Calculated properties

Crystal	Functional	Unit cell volume [Å³]	Number of formula units Z
B8 BaO	r2SCAN	82.10	2